Computed values

Crystal & Symmetry & System & Functional & Result \\
\hline
MnFeCo2Ni2GaGe & P-4m2 & (1 1 2) facet, slab: large & RPBE & C adsorption energy (RPBE) 1.56 eV; O adsorption energy (RPBE) -0.25 eV; carbon adsorption energy minus oxygen adsorption energy calculated with the RPBE functional 1.81 eV \\
Mn5FeGe3 & P63/mcm & (10-10) surface & RPBE & C adsorption energy (RPBE) 2.35 eV \\